AuS (gold monosulfide) (C2/m) was studied in r²SCAN + SOC, where its band gap E$_g$ including spin-orbit coupling (r2SCAN) equals 0.57 eV. Experiment gives ZnO (phase not stated) a band gap of 3.4 eV (bulk, experimental value). rock-salt ZnO (Fm-3m) was studied in r²SCAN + SOC, where its band gap E$_g$ including spin-orbit coupling (r2SCAN) equals 1.56 eV. antiperovskite Li$_3$HSe was studied in r²SCAN + SOC, where its band gap E$_g$ including spin-orbit coupling (r2SCAN) equals 4.23 eV. LiBaBiS$_3$ (Pnma) was studied in r²SCAN + SOC, where its band gap E$_g$ including spin-orbit coupling (r2SCAN) equals 1.04 eV. Within r²SCAN + SOC, CsKCa$_2$As$_2$ (P4mm) is found to have a band gap E$_g$ including spin-orbit coupling (r2SCAN) of 1.73 eV. Within r²SCAN + SOC, Rb4CaZn3F12 (Im-3m) is found to have a band gap E$_g$ including spin-orbit coupling (r2SCAN) of 5.33 eV. Within r²SCAN + SOC, CdZnGa$_4$S$_8$ (P$\bar{4}$) is found to have a band gap E$_g$ including spin-orbit coupling (r2SCAN) of 2.78 eV. BaGaAlTe$_4$ (P4/nbm) was studied in r²SCAN + SOC, where its band gap E$_g$ including spin-orbit coupling (r2SCAN) equals 1.09 eV.